Computed values

tetragonal PoAlGaSe₄ (space group No. 82); PET-MAD-S 1.6 (machine-learned potential); unit-cell volume (Z = 2) 384.8 Å³
TiGe2 (space group Cmcm); r²SCAN; unit-cell volume 192.9 Å³; number of formula units Z 4
orthorhombic IrRu₄Ni (space group No. 38); r²SCAN; unit-cell volume 158.4 Å³; number of formula units Z 2; volume per atom 13.20 Å³
Ti6Mn9Ga2Si (space group P6322); GGA-PBEsol; unit-cell volume (Z = 2) 454.3 Å³; volume per atom 12.62 Å³
monoclinic Ta₂ThO₇ (space group No. 12); HSE; unit-cell volume 497.6 Å³; number of atoms in the cell 40
GaSb (space group P4/mmm); MACE-MPA-0 (machine-learned potential); unit-cell volume 104.9 Å³; number of formula units Z 2
orthorhombic MnTa₃ (space group No. 65); AM05; unit-cell volume (Z = 2) 126.8 Å³
In3AlP2As2 (space group Cmm2); HSE; unit-cell volume 408.1 Å³; number of formula units Z 2
orthorhombic Mn₃MgSrTe₅ (space group No. 20); r²SCAN; unit-cell volume 1106 Å³; number of atoms in the cell 40; volume per atom 27.64 Å³
tetragonal sodium gallate (NaGaO₂) (space group No. 122); PET-OMAD-S (machine-learned potential); unit-cell volume (16 atoms) 208.5 Å³
BiI3 (space group P-31m); r2SCAN+rVV10; unit-cell volume (Z = 2) 344.0 Å³; volume per atom 43.00 Å³
Bi4Ti2SnO12 (space group R3); r²SCAN; unit-cell volume (hexagonal axes) 754.1 Å³; number of formula units Z 3
cubic Ga₅Tb₃O₁₂ (space group No. 230); r²SCAN; unit-cell volume (Z = 8) 1862 Å³
monoclinic chromium(II,III) fluoride (Cr₂F₅) (space group No. 15); GGA-PBEsol; unit-cell volume (Z = 4) 353.2 Å³
tetragonal IrTi; r²SCAN; unit-cell volume (Z = 1) 29.74 Å³
monoclinic Pd₂RaS₄ (space group No. 11); r²SCAN; unit-cell volume 324.9 Å³; number of atoms in the cell 14; volume per atom 23.21 Å³